DFT results

Ba₆Ge₃B₄N₄ (#6)
functional: r2SCAN+rVV10
unit cell volume (Z = 2): 816.3 Å³
volume per atom: 24.01 Å³

beryllium cadmium oxide (BeCd₃O₄) (#121)
functional: MS-PBEl
unit cell volume: 217.7 Å³
number of atoms in the cell: 16
volume per atom: 13.61 Å³

Si₂GeO₆ (#5)
functional: PET-OMat-S (machine-learned potential)
unit cell volume: 245.6 Å³
number of atoms in the cell: 18

rubidium chromium neptunium sulfide (Rb₂CrNp₂S₆) (#12)
functional: r2SCAN+rVV10
unit cell volume (22 atoms): 608.3 Å³

VO₂F (#11)
functional: r2SCAN+rVV10
unit cell volume (Z = 2): 94.00 Å³

Sn₃P₂Se₆ (#147)
functional: r2SCAN+rVV10
unit cell volume: 296.2 Å³
number of formula units Z: 1

barium strontium hafnium oxide (BaSrHf₂O₆) (#225)
functional: SevenNet-l3i5 (machine-learned potential)
unit cell volume: 581.1 Å³
number of formula units Z: 4

InAsO₄ (#152)
functional: PBEsol
unit cell volume: 269.0 Å³
number of formula units Z: 3